crystal	space group	functional	result
C15 PuAl$_{2}$	-	DFT (r2SCAN)	field gradient Vzz (Pu) 0.00 ×10²¹ V/m²; field gradient Vzz (Al) 0.99 ×10²¹ V/m²; field gradient's asymmetry (Al) 0.00; quadrupole coupling size (Al) 3.49 MHz; highest NQR line (Al) 1.05 MHz
monoclinic FeTa$_{2}$Se$_{6}$	C2/m	r2SCAN+rVV10	field gradient Vzz (Fe) -1.59 ×10²¹ V/m²; field gradient's asymmetry (Fe) 0.28; field gradient Vzz (Ta) 4.79 ×10²¹ V/m²; field gradient's asymmetry (Ta) 0.73; quadrupole coupling size (Ta) 367 MHz; highest NQR line (Ta) 74.1 MHz
rhombohedral LaRh$_{2}$Sn	R$\bar{3}$m	DFT (r2SCAN)	field gradient Vzz (La) -15.8 ×10²¹ V/m²; field gradient's asymmetry (La) 0.00; quadrupole coupling size (La) 78.7 MHz; highest NQR line (La) 16.9 MHz; field gradient Vzz (Rh) 8.58 ×10²¹ V/m²; field gradient's asymmetry (Rh) 0.00
tetragonal BaMn$_{2}$Ge$_{2}$	I4/mmm	DFT (r2SCAN)	field gradient Vzz (Ba) 0.76 ×10²¹ V/m²; field gradient's asymmetry (Ba) 0.00; quadrupole coupling size (Ba) 4.34 MHz; highest NQR line (Ba) 2.17 MHz; field gradient Vzz (Mn) 1.33 ×10²¹ V/m²; field gradient's asymmetry (Mn) 0.00
rhombohedral FrCr(CO$_{3}$)$_{2}$	R$\bar{3}$	r2SCAN+U	field gradient Vzz (C) 2.97 ×10²¹ V/m²; field gradient's asymmetry (C) 0.00; field gradient Vzz (O) 12.7 ×10²¹ V/m²; field gradient's asymmetry (O) 0.97; quadrupole coupling size (O) 7.84 MHz; highest NQR line (O) 2.08 MHz
tetragonal Tl$_{2}$BaTa$_{2}$O$_{7}$	I4/mmm	DFT (r2SCAN)	field gradient Vzz (Tl) 6.70 ×10²¹ V/m²; field gradient's asymmetry (Tl) 0.00; field gradient Vzz (Ba) 2.22 ×10²¹ V/m²; field gradient's asymmetry (Ba) 0.00; quadrupole coupling size (Ba) 12.7 MHz; highest NQR line (Ba) 6.33 MHz
monoclinic TaMoO$_{5}$	C2/c	r2SCAN+U	field gradient Vzz (Ta) 36.1 ×10²¹ V/m²; field gradient's asymmetry (Ta) 0.41; quadrupole coupling size (Ta) 2769 MHz; highest NQR line (Ta) 583 MHz; field gradient Vzz (Mo) 9.50 ×10²¹ V/m²; field gradient's asymmetry (Mo) 0.36
orthorhombic Sr$_{5}$Co$_{2}$F$_{16}$	Ccce	r2SCAN+U	field gradient Vzz (Co) 22.2 ×10²¹ V/m²; field gradient's asymmetry (Co) 0.21; quadrupole coupling size (Co) 226 MHz; highest NQR line (Co) 48.1 MHz
AgSnSeS	P4mm	r2SCAN+rVV10	field gradient Vzz (S) 6.73 ×10²¹ V/m²; field gradient's asymmetry (S) 0.00; quadrupole coupling size (S) 11.3 MHz; highest NQR line (S) 5.64 MHz
Sc2Co	C2/m	DFT (r2SCAN)	field gradient Vzz (Co) -4.32 ×10²¹ V/m²; field gradient's asymmetry (Co) 0.17; quadrupole coupling size (Co) 43.9 MHz; highest NQR line (Co) 9.38 MHz
Nd-Cu-Au compound NdCu4Au	F-43m	DFT (r2SCAN)	field gradient Vzz (Nd) 0.00 ×10²¹ V/m²; field gradient Vzz (Cu) -3.79 ×10²¹ V/m²; field gradient's asymmetry (Cu) 0.00; quadrupole coupling size (Cu) 20.2 MHz; highest NQR line (Cu) 10.1 MHz; field gradient Vzz (Au) 0.00 ×10²¹ V/m²
monoclinic Rb$_{3}$Tl$_{2}$AgBr$_{6}$	C2/m	r2SCAN+rVV10	field gradient Vzz (Tl) 4.30 ×10²¹ V/m²; field gradient's asymmetry (Tl) 0.09; field gradient Vzz (Ag) 0.87 ×10²¹ V/m²; field gradient's asymmetry (Ag) 0.75
monoclinic NpBr$_{6}$Cl	C2/m	r2SCAN+rVV10	field gradient Vzz (Cl) 8.81 ×10²¹ V/m²; field gradient's asymmetry (Cl) 0.35; quadrupole coupling size (Cl) 17.4 MHz; highest NQR line (Cl) 8.88 MHz
Sr2Au7Ga2	C2/m	DFT (r2SCAN)	field gradient Vzz (Sr) 7.03 ×10²¹ V/m²; field gradient's asymmetry (Sr) 0.25; quadrupole coupling size (Sr) 51.9 MHz; highest NQR line (Sr) 8.60 MHz; field gradient Vzz (Ga) 7.07 ×10²¹ V/m²; field gradient's asymmetry (Ga) 0.41
monoclinic Gd$_{4}$NiO$_{4}$Se$_{4}$	C2/m	DFT (r2SCAN)	field gradient Vzz (Ni) -5.33 ×10²¹ V/m²; field gradient's asymmetry (Ni) 0.06; quadrupole coupling size (Ni) 20.9 MHz; highest NQR line (Ni) 10.4 MHz
orthorhombic ZrTi$_{2}$Cu	Immm	DFT (r2SCAN)	field gradient Vzz (Zr) -4.97 ×10²¹ V/m²; field gradient's asymmetry (Zr) 0.87; quadrupole coupling size (Zr) 21.1 MHz; highest NQR line (Zr) 5.71 MHz; field gradient Vzz (Ti) 1.62 ×10²¹ V/m²; field gradient's asymmetry (Ti) 0.96
monoclinic C$_{18}$H$_{17}$N$_{3}$O	P2$_{1}$/m	r2SCAN+rVV10	field gradient Vzz (O) -13.4 ×10²¹ V/m²; field gradient's asymmetry (O) 0.60; quadrupole coupling size (O) 8.30 MHz; highest NQR line (O) 2.34 MHz
orthorhombic BaSr$_{2}$ThSe$_{7}$	Imm2	r2SCAN+rVV10	field gradient Vzz (Ba) -2.19 ×10²¹ V/m²; field gradient's asymmetry (Ba) 0.96; quadrupole coupling size (Ba) 12.5 MHz; highest NQR line (Ba) 7.15 MHz; field gradient Vzz (Sr) 1.90 ×10²¹ V/m²; field gradient's asymmetry (Sr) 0.56
CaPd4In2Al	R-3m	DFT (r2SCAN)	field gradient Vzz (Ca) -1.39 ×10²¹ V/m²; field gradient's asymmetry (Ca) 0.00; quadrupole coupling size (Ca) 1.37 MHz; highest NQR line (Ca) 0.294 MHz; field gradient Vzz (In) 9.20 ×10²¹ V/m²; field gradient's asymmetry (In) 0.00
monoclinic Cu$_{2}$Al$_{5}$	C2/c	DFT (r2SCAN)	field gradient Vzz (Cu) 1.19 ×10²¹ V/m²; field gradient's asymmetry (Cu) 0.76; quadrupole coupling size (Cu) 6.31 MHz; highest NQR line (Cu) 3.44 MHz
cubic RaNbO$_{3}$	Pm$\bar{3}$m	DFT (r2SCAN)	field gradient Vzz (Ra) 0.00 ×10²¹ V/m²; field gradient Vzz (Nb) 0.00 ×10²¹ V/m²; field gradient Vzz (O) 1.63 ×10²¹ V/m²; field gradient's asymmetry (O) 0.00; quadrupole coupling size (O) 1.01 MHz; highest NQR line (O) 0.302 MHz
orthorhombic YCoIn$_{2}$	Cmcm	DFT (r2SCAN)	field gradient Vzz (In) 8.98 ×10²¹ V/m²; field gradient's asymmetry (In) 0.32; quadrupole coupling size (In) 168 MHz; highest NQR line (In) 27.7 MHz
orthorhombic AuSb	Cmcm	r2SCAN+rVV10	field gradient Vzz (Sb) -9.25 ×10²¹ V/m²; field gradient's asymmetry (Sb) 0.65; quadrupole coupling size (Sb) 121 MHz; highest NQR line (Sb) 34.0 MHz
monoclinic Ba$_{3}$CuIn	C2/m	DFT (r2SCAN)	field gradient Vzz (Cu) -4.29 ×10²¹ V/m²; field gradient's asymmetry (Cu) 0.95; quadrupole coupling size (Cu) 22.8 MHz; highest NQR line (Cu) 13.0 MHz
tetragonal Ti$_{4}$NiAu	P4/mmm	DFT (r2SCAN)	field gradient Vzz (Ni) -1.59 ×10²¹ V/m²; field gradient's asymmetry (Ni) 0.00; quadrupole coupling size (Ni) 6.23 MHz; highest NQR line (Ni) 3.11 MHz
trigonal Ti$_{8}$Sn$_{4}$ON$_{3}$	P$\bar{3}$m1	DFT (r2SCAN)	field gradient Vzz (O) -1.33 ×10²¹ V/m²; field gradient's asymmetry (O) 0.00; quadrupole coupling size (O) 0.822 MHz; highest NQR line (O) 0.247 MHz
ikaite (CaCO$_{3}$·6H$_{2}$O)	-	r2SCAN+rVV10	field gradient Vzz (Ca) 2.39 ×10²¹ V/m²; field gradient's asymmetry (Ca) 0.10; quadrupole coupling size (Ca) 2.36 MHz; highest NQR line (Ca) 0.504 MHz; field gradient Vzz (C) 3.00 ×10²¹ V/m²; field gradient's asymmetry (C) 0.05
BaYAuTeSe2	Cmcm	r2SCAN+rVV10	field gradient Vzz (Ba) 2.55 ×10²¹ V/m²; field gradient's asymmetry (Ba) 0.65; quadrupole coupling size (Ba) 14.5 MHz; highest NQR line (Ba) 7.77 MHz; field gradient Vzz (Y) 3.04 ×10²¹ V/m²; field gradient's asymmetry (Y) 0.04
monoclinic Ba$_{2}$Rh$_{2}$Ge	C2/c	DFT (r2SCAN)	field gradient Vzz (Ba) -13.2 ×10²¹ V/m²; field gradient's asymmetry (Ba) 0.69; quadrupole coupling size (Ba) 75.2 MHz; highest NQR line (Ba) 40.4 MHz; field gradient Vzz (Rh) 6.58 ×10²¹ V/m²; field gradient's asymmetry (Rh) 0.90
B2H6	P21/c	r2SCAN+rVV10	field gradient Vzz (B) 2.82 ×10²¹ V/m²; field gradient's asymmetry (B) 0.85; quadrupole coupling size (B) 2.77 MHz; highest NQR line (B) 1.54 MHz
hexagonal ErRhIn	P$\bar{6}$2m	DFT (r2SCAN)	field gradient Vzz (In) -2.76 ×10²¹ V/m²; field gradient's asymmetry (In) 0.07; quadrupole coupling size (In) 51.6 MHz; highest NQR line (In) 8.59 MHz
Cs6HI2Cl3	C2/m	r2SCAN+rVV10	field gradient Vzz (H) -0.009 ×10²¹ V/m²; field gradient's asymmetry (H) 0.98; quadrupole coupling size (H) 0.0006 MHz; highest NQR line (H) 0.0006 MHz; field gradient Vzz (I) -1.38 ×10²¹ V/m²; field gradient's asymmetry (I) 0.89